Computed values

1. Ag3 N1 O3 Se1 [R3c, no. 161], N 1s XPS peak: hybrid DFT (HSE06) core-level binding energy referenced to the VBM 395.78 eV